{"compound": "cubic BAs", "space_group": "F-43m", "method": "HSE06 hybrid DFT", "phonon thermal conductivity along a at 300 K from the BTE with HSE06 force constants [W m-1 K-1]": 1572.22, "b-axis lattice thermal conductivity at 300 K (HSE06, phonon BTE) [W m-1 K-1]": 1572.22, "κ_L along c at 300 K (HSE06, phonon BTE) [W m-1 K-1]": 1572.22, "Λ at κ_cum/κ_L = 0.5 (HSE06 phonon BTE, 300 K) [nm]": 1405.7, "direction-averaged LTC in the isotopically pure limit at 300 K (phonon BTE at the HSE06 level) [W m-1 K-1]": 1873.31, "4ph share of the total scattering rate of heat-carrying phonons at 300 K (HSE06 phonon BTE) [%]": 24.0, "measured": "thermal conductivity 1260 W/(m K) (zincblende, single crystal, 298 K, isotopically pure 10B, highest of many spots, time-domain thermoreflectance), thermal conductivity 1300 W/(m K) (zincblende, single crystal, 298 K, nearly defect-free)"}